Calculated properties

* Ca5MgTe6 in C2/m, Te vacancy, site 4i at 0.26 0 0.74: HSE (remark: further charges may be stable) charge-state transition level (2+/1+) referenced to the VBM 1.39 eV, charge-state transition level (2+/1+) under the CBM 0.98 eV, charge-state transition level (1+/0) referenced to the VBM 1.70 eV, charge-state transition level (1+/0) under the CBM 0.67 eV
* 2H-WS2, Ni(W): r²SCAN+rVV10 with HSE06 band edges charge-state transition level (0/1-) referenced to the VBM 0.70 eV, charge-state transition level (0/1-) under the CBM 0.88 eV, charge-state transition level (1-/2-) referenced to the VBM 1.30 eV, charge-state transition level (1-/2-) under the CBM 0.28 eV